DFT results

Compound	Space group	Case	Method	Result
Mn4Rh3AuSb4	P-43m, cubic	-	PBEsol+DMFT	largest persistent d-electron local moment in the paramagnet 3.806 μB; max. d-shell μ_inst 3.921 μB
δ-Al3Ni2	P-3m1	-	PBEsol+DMFT	largest persistent d-electron local moment in the paramagnet 0.026 μB; max. d-shell μ_inst 0.939 μB; QP mass enhancement 1.101
(110) MnCu2Al Heusler alloy surface	Fm-3m, cubic	8.3 Å film	PBEsol+DMFT	largest persistent d-electron local moment in the paramagnet 3.714 μB; max. d-shell μ_inst 3.813 μB
ScTiMn2Cu8Ga4	I4/mmm, tetragonal	-	PBEsol+DMFT	largest persistent d-electron local moment in the paramagnet 3.526 μB; max. d-shell μ_inst 3.666 μB
V6W	R-3, rhombohedral	-	PBEsol+DMFT	largest persistent d-electron local moment in the paramagnet 0.287 μB; max. d-shell μ_inst 1.904 μB; QP mass enhancement 1.303
BaCu2O3	Cmmm	-1% biaxial strain in the (001) plane	PBEsol+DMFT	largest persistent d-electron local moment in the paramagnet 0.778 μB; max. d-shell μ_inst 0.916 μB
Ti3V2C3N2	I4/mmm	-	PBEsol+DMFT	largest persistent d-electron local moment in the paramagnet 0.180 μB; max. d-shell μ_inst 1.751 μB; QP mass enhancement 1.204
Hf3FeCo2	P-3m1	-	PBEsol+DMFT	largest persistent d-electron local moment in the paramagnet 0.513 μB; max. d-shell μ_inst 1.684 μB; QP mass enhancement 1.696
PdGeS4	P2/m, monoclinic	-	PBEsol+DMFT	largest persistent d-electron local moment in the paramagnet 0.000 μB; max. d-shell μ_inst 0.994 μB
LiCo2Si	Fm-3m, cubic	on the lattice of LiRh2Si	PBEsol+DMFT	largest persistent d-electron local moment in the paramagnet 0.227 μB; max. d-shell μ_inst 1.421 μB; QP mass enhancement 1.596
MnCo2Al	Fm-3m	-0.8% biaxial strain in the (001) plane	PBEsol+DMFT	largest persistent d-electron local moment in the paramagnet 3.203 μB; max. d-shell μ_inst 3.433 μB
CuInCr4Se8	I-4m2, tetragonal	As dopant on a Se site (next to 3 Cr and 1 Cu), 1 in 16	PBEsol+DMFT	largest persistent d-electron local moment in the paramagnet 3.200 μB; max. d-shell μ_inst 3.421 μB